Computed values

We ran vdW-DF2 on Y$_4$SnN$_2$S (space group P$\bar{6}$m2, No. 187) and found that its mean atomic volume is 21 Å³/atom. We ran r2SCAN meta-GGA on TiTa$_3$B$_8$ (space group P6/mmm, No. 191) and found that its B$_0$ is 301 GPa. We ran r2SCAN meta-GGA on ullmannite-type PdSbS (space group P213) and found that its CIELAB lightness is 70, its colour parameter a* is 8, its b* is -1 and its CIELAB chroma C* is 8. We ran r2SCAN meta-GGA on monoclinic copper germanium sulfide (space group Cc, No. 9) and found that its speed of sound for longitudinal waves is 5.41 km/s, its shear wave velocity is 2.87 km/s and its Debye temperature (Θ$_D$) is 359 K. When it is measured, the longitudinal speed of sound is 5.66 km/s (298 K, ultrasonic) and the Debye temperature is 254 K (300 K). When RbAg$_2$SbSe$_4$ (space group I$\bar{4}$2m, No. 121) is calculated with r²SCAN+rVV10, the Bader volume averaged over Rb sites is 26.4 Å^3, the Bader volume averaged over Ag sites is 24.8 Å^3, the Bader volume averaged over Sb sites is 21.8 Å^3 and the Bader volume averaged over Se sites is 32.9 Å^3. When MgNiRhSb (space group F-43m) is calculated with r2SCAN meta-GGA, the ω$_p$ is 5.70 eV, the rms Fermi velocity ⟨v_F²⟩^(1/2) is 5.63 ×10⁵ m/s and the ρλ is 8.66 ×10⁻¹⁶ Ω m². When MgAlCrS4 (space group Imma) is calculated with r2SCAN meta-GGA, the shear modulus is 46.5 GPa, the elastic modulus is 119 GPa, the ν is 0.28, the density is 2.96 g cm⁻³, the bulk modulus is 90.9 GPa and the universal elastic anisotropy index is 0.28. When Nb$_3$B$_2$S (space group P6$_3$/mmc, No. 194) is calculated with r2SCAN meta-GGA, the CIELAB lightness is 76, the colour parameter a* is 1, the b* is 4 and the CIELAB chroma C* is 4.